Calculated properties

- Ga4Al2P4SbAs (Cmmm): SevenNet-l3i5 (machine-learned potential) cell volume V 435.1 Å³, number of formula units Z 2
- AcVO₄ (Pnma, #62): DFT-r2SCAN cell volume V 343.7 Å³, number of atoms in the cell 24
- ordered Si₀.₅Sn₀.₅ (I4̄m2, #119): DFT (LDA) cell volume V (4 atoms) 82.27 Å³, volume per atom 20.57 Å³
- CrSbO4 (Cmmm): DFT-PBEsol cell volume V (Z = 2) 129.3 Å³
- LiMnAs (R3̄m, #166): DFT-r2SCAN cell volume V (hexagonal axes) 329.6 Å³, number of formula units Z 6
- SnPb₃ (R3m, #160): PET-OMat-S (machine-learned potential) cell volume V (hexagonal axes, Z = 6) 1004 Å³
- Ti₅Mg₂ (C2/m, #12): DFT-r2SCAN cell volume V 253.8 Å³, number of atoms in the cell 14, volume per atom 18.13 Å³
- CuTaSe2 (P63mc): r2SCANh cell volume V 148.6 Å³, number of atoms in the cell 8
- Zr₂V₂FeCo (Amm2, #38): DFT-r2SCAN cell volume V 373.0 Å³, number of formula units Z 4
- PbCl₂F (I4/mmm, #139): DFT (LDA) cell volume V (Z = 4) 491.8 Å³
- LiBeGe (P4/nmm, #129): r2SCAN+rVV10 cell volume V (Z = 2) 84.00 Å³, volume per atom 14.00 Å³
- SrCaBN₂F (Pnma, #62): DFT-r2SCAN cell volume V (Z = 4) 355.0 Å³
- Sc2O3 (R-3): PET-OMat-S (machine-learned potential) cell volume V (hexagonal axes, Z = 6) 378.6 Å³
- orthorhombic LaTaO₄: DFT-PBEsol cell volume V 323.8 Å³, number of formula units Z 4, volume per atom 13.49 Å³
- Rh2PdAuNi4Ge4 (I4mm): DFT-HSE06 cell volume V (24 atoms) 319.0 Å³, volume per atom 13.29 Å³
- ZrI2Br (Amm2): rev-vdW-DF2 cell volume V (Z = 4) 569.2 Å³